Computed values

Q: What does r²SCAN give for Ga3 La1 Sc2 in P4/mmm (+1.6% equibiaxial strain in (001))?
A: The strain normal to the (001) plane is -1.559 %.

Q: What does optB88-vdW give for zinc at the cobalt position in Al9 Co2 Sr1 in P6/mmm (1/4 substitution)?
A: The density of states within about 0.4 eV of the Fermi level is 0.299 states/eV per atom.